Computed values

In2AlGaN3As (P3m1), superlattice period 2 + 2 by MACE-MPA-0 (machine-learned potential) -> volume 16.3 Å³/atom
Fe2CoSn3 (Cmmm) by GGA-PBEsol -> volume 16.8 Å³/atom
Sc5SbBi4 (Immm) by r2SCAN+rVV10 -> volume 26.4 Å³/atom
Fe7Pt (Im-3m) by SevenNet-0 (machine-learned potential) -> volume 12.5 Å³/atom
Ba3SbO (Pm-3m) by r2SCAN+rVV10 -> volume 31.0 Å³/atom
C4VMo7 (P3m1) by r2SCAN meta-GGA -> volume 12.3 Å³/atom
ScMnCo4Al2 (R-3m) by r2SCAN meta-GGA -> volume 12.2 Å³/atom
SrCdO2 (Pnma) by DFT-LDA -> volume 14.3 Å³/atom
VMo2Cr (Fm-3m) by r2SCAN meta-GGA -> volume 13.9 Å³/atom
NiRhZnGa (F-43m) by r2SCAN meta-GGA -> volume 12.6 Å³/atom
Hf2B3C (Imm2) by r2SCAN-L -> volume 9.6 Å³/atom
ScInPbCl6 (P312) by GGA-PBEsol -> volume 30.7 Å³/atom
BaYF5 (P4/mmm), under biaxial strain of -2.25% in the (001) plane by r2SCAN+D3(BJ) -> volume 13.6 Å³/atom
Sc3ZrCo8 (R3m) by r2SCAN meta-GGA -> volume 13.7 Å³/atom
Mn4N3 (P21) by r2SCAN meta-GGA -> volume 10.4 Å³/atom
TlH2PO3Se (Cm) by r2SCAN meta-GGA -> volume 15.8 Å³/atom